- RbK2I3 (Immm, no. 71), strontium on the potassium site, on 1 of 10 sublattice sites: DFT (r2SCAN) energy of substitution 1.41 eV
- Sb2SSeTe, lead on the antimony site (site 4 of 6) in a sheet, on 1 of 18 sublattice sites: hybrid DFT (HSE06) (remark: doubtful: the cells may differ in a second way, such as a distortion that only some of them made, so their differences needn't come from the stated change) energy of substitution -0.75 eV
- Rb2TlInI4 (P2/m, no. 10), selenium on the iodine site (next to 2 In, 3 Rb and 1 Tl), on 1 of 16 sublattice sites: DFT (r2SCAN) energy of substitution 1.57 eV
- tantalum disilicide (TaSi2) (P3212, no. 153), titanium on the silicon site, on 1 of 18 sublattice sites: r2SCAN+SOC energy of substitution 0.83 eV